DFT results

r2SCAN predicts that YCoIrGe2 (#119) has a plasma frequency of 3.54 eV, an rms band velocity at the Fermi level of 4.00 ×10⁵ m/s, an interconnect figure of merit ρλ of 18.3 ×10⁻¹⁶ Ω m², a lowest plasma frequency ω_p of 2.98 eV, a max. plasma freq. of 4.46 eV and a ρλ product along the best axis of 12.9 ×10⁻¹⁶ Ω m². r2SCAN gives LaNiZn4 (#187) a plasma frequency of 4.68 eV, an rms band velocity at the Fermi level of 5.22 ×10⁵ m/s, an interconnect figure of merit ρλ of 12.4 ×10⁻¹⁶ Ω m², a lowest plasma frequency ω_p of 4.42 eV, a max. plasma freq. of 5.17 eV and a ρλ product along the best axis of 10.6 ×10⁻¹⁶ Ω m².